C10HgMn2O10 (P-1) by r2SCAN+rVV10 => volume of the conventional unit cell 338.8 Å³, number of formula units Z 1
NiSn (Cmcm) by BEEF-vdW => unit-cell volume (Z = 4) 136.2 Å³
Ca2MnO3 (Immm) by CHGNet 0.3.0 (machine-learned potential) => unit-cell volume (12 atoms) 164.5 Å³
Na2SiSe3 (Cmc21) by HSE06 => cell volume V (24 atoms) 670.6 Å³
ZrTiTe4 (P2/m) by PBE+D3(BJ) => unit cell volume 159.3 Å³, number of formula units Z 1, volume per atom 26.55 Å³
AlAu7 (P2/m) by BEEF-vdW => unit cell volume 145.2 Å³, number of atoms in the cell 8
ordered Mg0.5Cd0.5SnAs2 (I-4) by PBEsol+D3(BJ) => unit cell volume (16 atoms) 430.7 Å³
Hf9HgSn2 (P6_3/mmc) by r2SCAN => volume of the conventional unit cell (Z = 2) 513.1 Å³
La4Pt2Cu3Ag3 (Fmm2) by r2SCAN => unit cell volume (48 atoms) 1095 Å³, volume per atom 22.82 Å³
MgHgSn2As4 (I-4) by HSE06 => volume of the conventional unit cell 447.3 Å³, number of atoms in the cell 16
LaAs2FeO6 (R3m) by PET-OMat-S (machine-learned potential) => unit cell volume (hexagonal axes) 519.5 Å³, number of formula units Z 3
Zn2SnGeP4 (I-4) by r2SCAN+rVV10 => cell volume V 336.3 Å³, number of formula units Z 2, volume per atom 21.02 Å³
V2WSi6 (C222) by PBEsol => cell volume V 229.8 Å³, number of atoms in the cell 18
Cs2S (Fm-3m) by r2SCAN+rVV10 => unit cell volume 525.7 Å³, number of atoms in the cell 12
La2Te2S (P-3m1) by r2SCAN => unit cell volume (Z = 1) 186.6 Å³
CdZr2Au3 (P4/mmm) by PET-OMAD-S (machine-learned potential) => unit cell volume 112.5 Å³, number of atoms in the cell 6
Pt9ZnSb2 (P4/mmm) by r2SCAN => unit cell volume (Z = 1) 192.0 Å³
MnFe (Pmma) by r2SCAN => unit cell volume 53.44 Å³, number of atoms in the cell 4, volume per atom 13.36 Å³
Mn2FeSbO6 (R3) by r2SCAN+U => unit-cell volume (hexagonal axes) 342.0 Å³, number of formula units Z 3, volume per atom 11.40 Å³
In2SiB6O12 (R-3) by r2SCAN => unit cell volume (hexagonal axes, Z = 3) 711.3 Å³, volume per atom 11.29 Å³
Cs2AgIrCl6 (Fm-3m) by LDA => volume of the unit cell 960.2 Å³, number of atoms in the cell 40
ordered CdI0.5Cl1.5 (P-3m1) by HSEsol => conventional cell volume (12 atoms) 355.9 Å³
LiSe (P-1) by r2SCAN => volume of the conventional unit cell 84.06 Å³, number of atoms in the cell 4
KPb2Cl5 (P21/c) by r2SCAN+D4 (remark: it relaxed far from the starting structure) => volume of the unit cell (32 atoms) 874.6 Å³